ReMoS₄ (#59) was studied in PBE+D3(BJ), where its unit cell volume (Z = 2) equals 204.4 Å³ and its volume per atom equals 17.03 Å³.
Within PET-OMat-S (machine-learned potential), Ta5VRhNi (Pmm2) is found to have a unit cell volume of 130.1 Å³ and a number of formula units Z of 1.
Within GGA-PBEsol, GaHgAsS (#160) is found to have a unit cell volume (hexagonal axes) of 285.8 Å³, a number of formula units Z of 3 and a volume per atom of 23.81 Å³.
MgHg3S4 (R3m) was studied in GAM, where its unit cell volume (hexagonal axes, 24 atoms) equals 641.1 Å³.
Within optB86b-vdW, Ir₄Ru₅Nb₃ (#47) is found to have a unit cell volume (12 atoms) of 176.9 Å³.
Within r2SCAN+U, W₈CdCu₈Ba₁₅O₄₈ (#115) is found to have a unit cell volume (Z = 1) of 1075 Å³.
Ga₂HgAgLa (#22) was studied in GAM, where its unit cell volume equals 465.3 Å³ and its number of atoms in the cell equals 20.
V₂NbSi₆ (#21) was studied in PET-OMAD-S (machine-learned potential), where its unit cell volume (18 atoms) equals 236.5 Å³.
Within r2SCAN meta-GGA, Pb₂Ag (#140) is found to have a unit cell volume (12 atoms) of 312.8 Å³.
PtNiCl₆ (#148) was studied in r2SCAN+U, where its unit cell volume (hexagonal axes) equals 498.7 Å³ and its number of atoms in the cell equals 24.
Within GGA-PBEsol, BiSnCu₄ (#216) is found to have a unit cell volume (24 atoms) of 382.0 Å³ and a volume per atom of 15.92 Å³.
NbBiCa₂O₆ (#38) was studied in SevenNet-0+D3(BJ) (machine-learned potential), where its unit cell volume equals 426.4 Å³ and its number of atoms in the cell equals 20.
Within r2SCAN+rVV10, Bi₈Se (#164) is found to have a unit cell volume of 295.0 Å³ and a number of formula units Z of 1.
Pt5Al6 (Immm) was studied in MACE-MPA-0 (machine-learned potential), where its unit cell volume (Z = 2) equals 336.5 Å³.
β-Sn₃N₄ was studied in GGA-PBEsol, where its unit cell volume equals 232.1 Å³ and its number of atoms in the cell equals 14.
PtMo₂Ta (#131) was studied in r2SCAN meta-GGA, where its unit cell volume equals 128.4 Å³ and its number of atoms in the cell equals 8.
half-Heusler CoTiSb (#216) was studied in GGA-PBEsol, where its unit cell volume (12 atoms) equals 196.9 Å³ and its volume per atom equals 16.41 Å³.
Ti₂FeS₄ (#12) was studied in GGA-PBE, where its unit cell volume equals 218.4 Å³, its number of atoms in the cell equals 14 and its volume per atom equals 15.60 Å³.
Within r2SCAN meta-GGA, CdLiSeCl (#160) is found to have a unit cell volume (hexagonal axes) of 312.2 Å³, a number of formula units Z of 3 and a volume per atom of 26.02 Å³.
Within PET-OMat-S (machine-learned potential), YAlO3 (R-3c) is found to have a unit cell volume (hexagonal axes, 30 atoms) of 310.7 Å³.
Cs₃As₄P₃ (#146) was studied in r2SCAN+rVV10, where its unit cell volume (hexagonal axes, Z = 3) equals 1118 Å³ and its volume per atom equals 37.25 Å³.
VF₃ (#167) was studied in r2SCAN+U, where its unit cell volume (hexagonal axes, 24 atoms) equals 301.7 Å³ and its volume per atom equals 12.57 Å³.
Zn₃PbTe₄ (#121) was studied in HSE06 hybrid DFT, where its unit cell volume equals 529.9 Å³, its number of formula units Z equals 2 and its volume per atom equals 33.12 Å³.
YF₃ (#62) was studied in PET-OMAD-S (machine-learned potential) (remark: doubtful: it relaxed to a cell whose proportions differ from the given one's by over 8%), where its unit cell volume (Z = 4) equals 189.2 Å³.